Q: What does BLYP give for Ta (Fm-3m)?
A: The unit cell volume (4 atoms) is 76.90 Å³.

Task: estimate the PET-OMAD-S (machine-learned potential) result for ordered Sc3Al0.5Ga0.5Si2 (C2/m).
Answer: cell volume 439.0 Å³ and number of atoms in the cell 24

Task: estimate the r²SCAN result for Sc5MgIn3 (P63/mcm).
Answer: cell volume (Z = 2) 409.7 Å³ and volume per atom 22.76 Å³

Q: What does GGA-PBEsol give for Pb3ZrTi2O9 (Pm)?
A: The cell volume V is 198.1 Å³ and the number of formula units Z is 1.

Task: estimate the MACE-MPA-0+D3(BJ) (machine-learned potential) result for ordered Ba3Sn0.5Si0.5O5 (I-42m).
Answer: volume of the unit cell (36 atoms) 646.4 Å³ and volume per atom 17.96 Å³

Q: What does r²SCAN give for K6OSe2 (P-3m1)?
A: The unit cell volume is 257.7 Å³, the number of formula units Z is 1 and the volume per atom is 28.64 Å³.

Q: What does r²SCAN give for MgSeO4 (Cmcm)?
A: The unit-cell volume is 290.2 Å³ and the number of formula units Z is 4.

Q: What does GGA-PBEsol give for Mn3Fe2Ni (Pmm2) (remark: doubtful)?
A: The cell volume V is 62.62 Å³ and the number of formula units Z is 1.

Task: estimate the GFN1-xTB (tight binding) result for ordered Si0.5Ge0.5 (Pmma).
Answer: unit cell volume (4 atoms) 92.41 Å³

Q: What does SevenNet-0 (machine-learned potential) give for NaBe4As2P (C2/m)?
A: The cell volume (16 atoms) is 242.7 Å³.

Task: estimate the rev-vdW-DF2 result for TiBr2I2 (Cmmm).
Answer: unit-cell volume (10 atoms) 321.6 Å³ and volume per atom 32.16 Å³

Task: estimate the LDA result for NbNiSn (F-43m).
Answer: unit cell volume (12 atoms) 204.0 Å³ and volume per atom 17.00 Å³

Q: What does PET-OMat-S (machine-learned potential) give for WTi2ZrN4 (P2/m)?
A: The conventional cell volume (Z = 1) is 82.94 Å³.

Q: What does HSE06 give for TaPt3 (P4/mmm)?
A: The cell volume is 62.65 Å³ and the number of atoms in the cell is 4.

Task: estimate the PET-OMAD-S+D3(BJ) (machine-learned potential) result for LiYSe2 (P-3m1).
Answer: cell volume V 84.80 Å³ and number of formula units Z 1

Task: estimate the GGA-PBEsol result for HfCoSi2 (Cmcm).
Answer: conventional cell volume 225.6 Å³ and number of formula units Z 4